Computed values

Compound & Symmetry & Theory & Unit cell volume (40 atoms) [Å³] \\
\hline
monoclinic CmPS3 & P21/c & r²SCAN+rVV10 & 979.2 \\